First-principles data

calcium nickel boride CaNi₂B₂ (C2/c) by r²SCAN → magnitude of C_Q(Ni) 12.9 MHz, highest pure quadrupole resonance frequency of nickel 6.72 MHz, V_zz at the B nucleus 1.23 ×10²¹ V/m², η of the EFG at B 0.24, magnitude of C_Q(B) 1.20 MHz, highest pure quadrupole resonance frequency of boron 0.608 MHz
barium bismuth zirconium oxide Ba₃BiZr₂O₉ (P3̄m1) by r²SCAN → magnitude of C_Q(Zr) 1.97 MHz, highest pure quadrupole resonance frequency of zirconium 0.590 MHz
Ti₃MnRh₂Ga₃ intermetallic (P6̄2m) by r²SCAN → magnitude of C_Q(Mn) 17.6 MHz, highest pure quadrupole resonance frequency of manganese 5.27 MHz, V_zz at the Rh nucleus 5.24 ×10²¹ V/m², η of the EFG at Rh 0.00, V_zz at the Ga nucleus 4.66 ×10²¹ V/m², η of the EFG at Ga 0.37
Sr2Pd3CuGe4 (P-4m2) by r²SCAN → magnitude of C_Q(Cu) 5.46 MHz, highest pure quadrupole resonance frequency of copper 2.73 MHz
vanadium technetium selenide VTcSe₄ (Cm) by r2SCAN+rVV10 → magnitude of C_Q(Tc) 35.1 MHz, highest pure quadrupole resonance frequency of technetium 5.49 MHz
C10H10CdCl2N2S2 (C2/c) by r2SCAN+rVV10 → magnitude of C_Q(Cl) 18.9 MHz, highest pure quadrupole resonance frequency of chlorine 9.65 MHz
cesium silver niobium sulfide Cs₂AgNbS₄ (Fddd) by r2SCAN+rVV10 → magnitude of C_Q(S) 7.47 MHz, highest pure quadrupole resonance frequency of sulfur 3.83 MHz
scandium gallium telluride ScGaTe₃ (Pnma) by r2SCAN+rVV10 → magnitude of C_Q(Ga) 8.36 MHz, highest pure quadrupole resonance frequency of gallium 4.18 MHz
V₂Ru₃Ga intermetallic (P4/mmm) by r²SCAN → magnitude of C_Q(Ga) 12.4 MHz, highest pure quadrupole resonance frequency of gallium 6.22 MHz
GaAlP₂S₈ (P222) by r2SCAN+rVV10 → magnitude of C_Q(Al) 4.42 MHz, highest pure quadrupole resonance frequency of aluminum 1.29 MHz
Ba₂SrTeO₆ (C2/m) by r²SCAN → magnitude of C_Q(Sr) 8.96 MHz, highest pure quadrupole resonance frequency of strontium 1.42 MHz, V_zz at the Te nucleus -0.20 ×10²¹ V/m², η of the EFG at Te 0.86
Nb5Al2Sb (I4/mcm) by r²SCAN → magnitude of C_Q(Sb) 99.4 MHz, highest pure quadrupole resonance frequency of antimony 29.8 MHz
lanthanum rhodium gallium germanide La₂Rh₄GaGe₃ (P4̄m2) by r²SCAN → magnitude of C_Q(Ga) 11.2 MHz, highest pure quadrupole resonance frequency of gallium 5.58 MHz
BaNi(SO4)2 (C2/m) by r2SCAN+U → magnitude of C_Q(Ni) 5.62 MHz, highest pure quadrupole resonance frequency of nickel 2.83 MHz, V_zz at the S nucleus -0.68 ×10²¹ V/m², η of the EFG at S 0.18, magnitude of C_Q(S) 1.13 MHz, highest pure quadrupole resonance frequency of sulfur 0.570 MHz
Sc4MgPdGa2 (R-3m) by r²SCAN → magnitude of C_Q(Pd) 88.1 MHz, highest pure quadrupole resonance frequency of palladium 26.4 MHz, V_zz at the Ga nucleus 0.32 ×10²¹ V/m², η of the EFG at Ga 0.00, magnitude of C_Q(Ga) 1.33 MHz, highest pure quadrupole resonance frequency of gallium 0.665 MHz
MnIn₂SbO₈ (Cmmm) by r2SCAN+U → magnitude of C_Q(In) 76.9 MHz, highest pure quadrupole resonance frequency of indium 12.8 MHz, V_zz at the Sb nucleus 12.3 ×10²¹ V/m², η of the EFG at Sb 0.68, magnitude of C_Q(Sb) 162 MHz, highest pure quadrupole resonance frequency of antimony 45.1 MHz
cesium chromium vanadium chloride CsCrVCl₆ (P312) by r2SCAN+U+rVV10 → magnitude of C_Q(Cr) 1.26 MHz, highest pure quadrupole resonance frequency of chromium 0.632 MHz, V_zz at the V nucleus 0.55 ×10²¹ V/m², η of the EFG at V 0.00, magnitude of C_Q(V) 0.693 MHz, highest pure quadrupole resonance frequency of vanadium 0.149 MHz
Ca₂Au₄Ga₃Al intermetallic (P4̄m2) by r²SCAN → magnitude of C_Q(Al) 3.64 MHz, highest pure quadrupole resonance frequency of aluminum 1.09 MHz
Mn₆Ga₂CN (Fm3̄m) by r²SCAN → magnitude of C_Q(N) 0.103 MHz, highest pure quadrupole resonance frequency of nitrogen 0.077 MHz
LaSc intermetallic (P4/mmm) by r²SCAN → magnitude of C_Q(Sc) 7.89 MHz, highest pure quadrupole resonance frequency of scandium 1.69 MHz
Pd₂CuGa₆ intermetallic (P3̄m1) by r²SCAN → magnitude of C_Q(Cu) 4.51 MHz, highest pure quadrupole resonance frequency of copper 2.25 MHz
LaPd2GeSi (I4mm) by r²SCAN → magnitude of C_Q(Pd) 32.8 MHz, highest pure quadrupole resonance frequency of palladium 9.84 MHz, V_zz at the Ge nucleus 5.11 ×10²¹ V/m², η of the EFG at Ge 0.00, magnitude of C_Q(Ge) 24.2 MHz, highest pure quadrupole resonance frequency of germanium 4.03 MHz
CaMgPb intermetallic (Pnma) by r²SCAN → magnitude of C_Q(Mg) 2.01 MHz, highest pure quadrupole resonance frequency of magnesium 0.572 MHz, V_zz at the Pb nucleus 18.3 ×10²¹ V/m², η of the EFG at Pb 0.15
Nb2Pd9Al (P4/mmm) by r²SCAN → magnitude of C_Q(Al) 0.179 MHz, highest pure quadrupole resonance frequency of aluminum 0.054 MHz
Ca8Zn2Ga (C2/m) by r²SCAN → magnitude of C_Q(Ga) 12.3 MHz, highest pure quadrupole resonance frequency of gallium 6.48 MHz
Ti2NbGa (Cmcm) by r²SCAN → magnitude of C_Q(Nb) 20.8 MHz, highest pure quadrupole resonance frequency of niobium 3.18 MHz, V_zz at the Ga nucleus 0.50 ×10²¹ V/m², η of the EFG at Ga 0.01, magnitude of C_Q(Ga) 2.07 MHz, highest pure quadrupole resonance frequency of gallium 1.04 MHz
calcium chromium zirconium oxide Ca₂CrZrO₆ (P2₁/c) by r2SCAN+U → magnitude of C_Q(Cr) 31.4 MHz, highest pure quadrupole resonance frequency of chromium 15.7 MHz, V_zz at the Zr nucleus -4.70 ×10²¹ V/m², η of the EFG at Zr 0.60, magnitude of C_Q(Zr) 20.0 MHz, highest pure quadrupole resonance frequency of zirconium 5.65 MHz
MnCoPt₆ intermetallic (C2/m) by r²SCAN → magnitude of C_Q(Co) 57.9 MHz, highest pure quadrupole resonance frequency of cobalt 12.4 MHz
SrGe(PO₄)₂ (C2/m) by r²SCAN → magnitude of C_Q(Ge) 18.1 MHz, highest pure quadrupole resonance frequency of germanium 2.98 MHz, V_zz at the P nucleus -3.01 ×10²¹ V/m², η of the EFG at P 0.01
sodium indium tin oxide Na₃In₃SnO₈ (R3̄m) by r²SCAN → magnitude of C_Q(In) 133 MHz, highest pure quadrupole resonance frequency of indium 22.2 MHz, V_zz at the Sn nucleus 5.45 ×10²¹ V/m², η of the EFG at Sn 0.00
BiAlO3 (R-3c) by r²SCAN → magnitude of C_Q(Al) 0.950 MHz, highest pure quadrupole resonance frequency of aluminum 0.285 MHz, V_zz at the O nucleus 1.05 ×10²¹ V/m², η of the EFG at O 0.16, magnitude of C_Q(O) 0.651 MHz, highest pure quadrupole resonance frequency of oxygen 0.194 MHz
strontium magnesium indium germanide SrMgInGe₂ (I4̄m2) by r²SCAN → magnitude of C_Q(Mg) 1.05 MHz, highest pure quadrupole resonance frequency of magnesium 0.315 MHz, V_zz at the In nucleus 3.48 ×10²¹ V/m², η of the EFG at In 0.00, magnitude of C_Q(In) 64.9 MHz, highest pure quadrupole resonance frequency of indium 10.8 MHz